Calculated properties

Within r2SCAN+rVV10, Bi3FeMo2O12 (space group C2/c) is found to have a cell volume V (72 atoms) of 977.0 Å³. Within r²SCAN, BeHgS<sub>2</sub> (space group Cm, monoclinic) is found to have a unit cell volume of 309.1 Å³, a number of formula units Z of 4 and a volume per atom of 19.32 Å³. Cs<sub>3</sub>AgAuI<sub>5</sub> (space group Pnma, orthorhombic) was studied in r2SCAN+rVV10, where its unit cell volume equals 1744 Å³ and its number of atoms in the cell equals 40. scheelite-type calcium molybdate (space group I4<sub>1</sub>/a, tetragonal) was studied in revPBE, where its volume of the unit cell equals 336.2 Å³ and its number of atoms in the cell equals 24. Ni<sub>3</sub>AgAl<sub>4</sub> (space group R3m, rhombohedral) was studied in SevenNet-0 (machine-learned potential), where its volume of the unit cell (hexagonal axes, Z = 3) equals 349.5 Å³. Ag<sub>2</sub>In<sub>2</sub>GeSe<sub>6</sub> (space group Cc, monoclinic) was studied in PBE0, where its conventional cell volume (Z = 4) equals 1198 Å³. Ti<sub>2</sub>NF<sub>2</sub>Cl (space group Pmmm, orthorhombic) was studied in SevenNet-0 (machine-learned potential), where its unit cell volume equals 81.96 Å³ and its number of atoms in the cell equals 6. PtRu<sub>3</sub>SiGe<sub>3</sub> (space group Pm, monoclinic) was studied in DFT-LDA, where its conventional cell volume (8 atoms) equals 115.3 Å³. Ti<sub>3</sub>Ag<sub>3</sub>Au (space group Cmcm, orthorhombic) was studied in r²SCAN (remark: doubtful), where its unit cell volume equals 473.0 Å³, its number of atoms in the cell equals 28 and its volume per atom equals 16.89 Å³. Ca2Pd3AuAl4 (space group P-4m2) was studied in r²SCAN, where its unit cell volume (10 atoms) equals 192.6 Å³ and its volume per atom equals 19.26 Å³. B2 RuHf was studied in GGA-PBEsol, where its unit cell volume (Z = 1) equals 33.09 Å³. Within LAK, Li<sub>2</sub>Sn (space group Fm-3m, cubic) is found to have a cell volume of 295.6 Å³, a number of atoms in the cell of 12 and a volume per atom of 24.63 Å³. Within r²SCAN, H-lanthanum borate (space group P2<sub>1</sub>/m, monoclinic) is found to have a volume of the conventional unit cell (10 atoms) of 128.3 Å³. Within r²SCAN, GdIrSi (space group P213) is found to have a cell volume (Z = 4) of 244.2 Å³. Na<sub>2</sub>POF<sub>5</sub> (space group Imm2, orthorhombic) was studied in r2SCANh, where its cell volume V equals 258.9 Å³ and its number of atoms in the cell equals 18. AsNbO<sub>4</sub> (space group Pmn2<sub>1</sub>, orthorhombic) was studied in SevenNet-0+D3(BJ) (machine-learned potential), where its volume of the conventional unit cell (12 atoms) equals 171.8 Å³.